Simulation summary

formula; space group; functional; convex hull distance ΔE_hull [meV per atom]; cohesive energy [eV/atom]; calculated density [g/cm³]; DFT+SOC formation energy [eV/atom]
BiScO4 (bismuth scandium oxide); P2/c; DFT (r2SCAN); 23; 5.08; 6.97; -2.059